PdPtFeTa (I-4m2), (001) in-plane biaxial strain of +2%; r²SCAN; lattice constant a 3.934 Å; lattice constant c 7.780 Å; density 14.85 g/cm³; mean distance to the nearest neighbour 2.766 Å; shortest distance from Fe to its first shell of neighbours 2.766 Å; longest distance from Fe to its first shell of neighbours 2.781 Å
Rh2BiO6 (Pnnm), (100) surface plane; r²SCAN; work function 5.40 eV
ZnCa3O4 (I4/mmm); rigid-ion Morse (force field); elastic constant C44 57.77 GPa; Poisson's ratio (Hill average) 0.262; longitudinal speed of sound in a polycrystal 7.378 km/s; transverse speed of sound in a polycrystal 4.188 km/s; elastic Debye temperature 594.7 K
Ag8SF6 (R-3); r2SCAN shifted to the HSE06 gap; refractive index at 589 nm (across c) 2.37; refractive index at 589 nm (along c) 2.71
a-IGTO (In:Sn:Ga = 58:33:9); r2SCAN with HSE06's shift (remark: a learned potential made the glass); refractive index at 633 nm 2.098
GaZn3Sc4 (R-3m); r²SCAN; interband ε2 (0.5 eV) 15; interband ε2 (0.75 eV) 4.8; interband ε2 (1 eV) 7.2; interband ε2 (1.25 eV) 18; interband ε2 (1.5 eV) 25; interband ε2 (2 eV) 20
SnPd3Ba2Sb4 (P-4m2), 119Sn Mössbauer spectrum; r2SCAN+rVV10; isomer shift against CaSnO3 or SnO2 (Sn) 2.50 mm/s; quadrupole splitting (Sn) 1.23 mm/s; field gradient Vzz (Sn) -14.9 ×10²¹ V/m²; field gradient's asymmetry (Sn) 0.00
Zn4CdSe4Te (R3m), (0001) in-plane biaxial strain of +2%; BEEF-vdW; volume 27.2 Å³/atom
PtSrBa (P4/nmm); PET-MAD-S 1.6 (machine-learned potential); formation energy -0.65 eV/atom
InPd4Si (Pnma); PBEsol; formation energy -0.63 eV/atom
ordered Sc0.75Al0.25N (C2/m), (001) in-plane biaxial strain of -0.75%; PBEsol; energy relative to the unstrained cell 1.921 meV/atom; mean in-plane stress, positive in tension -3.714 GPa
Al0.5Ga0.5N/Al0.3125Ga0.6875N on GaN(10−10); HSE06+SOC (remark: this method failed a lab check: barrier for holes); hole barrier from the first layer into the second -0.092 eV
Sr2Rh4Bi3Sb (P-4m2), 121Sb Mössbauer spectrum; r²SCAN; isomer shift against InSb (Sb) 1.02 mm/s; quadrupole coupling (Sb) 6.45 mm/s; field gradient Vzz (Sb) -14.7 ×10²¹ V/m²; field gradient's asymmetry (Sb) 0.00
Tl2Cd2(SO4)3 (P213); optB86b-vdW; isotropic shear modulus 20.4 GPa; isotropic Young's modulus 51.4 GPa; isotropic Poisson's ratio 0.263; elastic constant C11 65.4 GPa; elastic constant C12 21.6 GPa; elastic constant C13 21.6 GPa; vs experimental value: C11 = 78 GPa (I (cubic), single crystal, Brillouin scattering), C12 = 30.6 GPa (I (cubic), single crystal, Brillouin scattering)
LiHg2TlSe2O2 (C2); PBEsol; lowest optical phonon at the zone centre (negative if imaginary) 35.35 cm⁻¹
petedunnite (CaZnSi2O6) (C2/c), at 300 K; r²SCAN; frequency below which heat is carried (50%) 85 cm-1; frequency below which heat is carried (90%) 334 cm-1